First-principles data

When a-Hf0.56Al0.35Si0.09O1.111N0.476 is calculated with r2SCAN+rVV10 (remark: a learned potential made the glass), the vibrational entropy at 300 K is 2.09 k_B per atom and the zero-point vibrational energy (ZPVE) is 79.0 meV per atom.
We ran r2SCAN meta-GGA on ABW-type AlRbSiO4 and found that its molar heat capacity at constant volume at 50 K is 30.8 J/(mol K), its molar heat capacity at constant volume at 100 K is 56.7 J/(mol K), its molar heat capacity at constant volume at 200 K is 94.5 J/(mol K), its molar heat capacity at constant volume at 298 K is 118.3 J/(mol K), its molar heat capacity at constant volume at 600 K is 152.6 J/(mol K) and its molar heat capacity at constant volume at 1000 K is 165.9 J/(mol K).
When FeCoAl [P3m1] is calculated with r2SCAN, harmonic, the phonon entropy at 298 K calculated with r2SCAN is 74.1 J/(mol K), the highest Γ-point phonon frequency without LO-TO splitting (r2SCAN) is 391 cm⁻¹, the r2SCAN most negative phonon frequency (0 if no imaginary modes) is 0 cm⁻¹, the lowest Γ-point optical phonon frequency (r2SCAN, negative if imaginary) is 177 cm⁻¹, the average phonon frequency ⟨ω⟩ calculated with r2SCAN is 241 cm⁻¹ and the zero-point energy (r2SCAN) is 44.8 meV per atom.
We ran r2SCAN meta-GGA on Y4MgAl12 [Im-3m] and found that its ΔE_hull is 60 meV per atom, its cohesive energy of the solid is 3.99 eV/atom, its N(E_F) is 0.46 per eV per atom, its unenhanced Sommerfeld coefficient γ is 18.4 mJ/(mol K²) and its mass density is 3.45 g/cm³.
We ran PBEsol+DMFT on NiMn5 [P-62m, #189] and found that its coefficient of the T-linear term in the electronic heat capacity is 29.778 mJ/(mol K²).
When Sn6Nb6La [P6/mmm, #191] is calculated with r2SCAN meta-GGA, the ΔE_hull is 0.0 meV per atom, the cohesive energy of the solid is 5.13 eV/atom, the N(E_F) is 0.25 per eV per atom, the unenhanced Sommerfeld coefficient γ is 7.8 mJ/(mol K²), the mass density is 8.27 g/cm³ and the heat of formation with spin-orbit effects included is -0.358 eV/atom.
We ran r2SCAN meta-GGA on FeHfB3 [Cmcm, #63] and found that its ΔE_hull is 102 meV per atom, its cohesive energy of the solid is 6.57 eV/atom, its N(E_F) is 0.21 per eV per atom, its unenhanced Sommerfeld coefficient γ is 2.40 mJ/(mol K²), its mass density is 9.49 g/cm³ and its heat of formation with spin-orbit effects included is -0.646 eV/atom.
When SiTe [Cmc21] is calculated with r2SCAN+D4, harmonic, the upper-to-lower edge frequency ratio of the lowest phonon band gap (r2SCAN, 1 if no gap) is 1.06, the zero-point energy (r2SCAN) is 38.9 meV per atom and the phonon entropy at 298 K calculated with r2SCAN is 68.8 J/(mol K).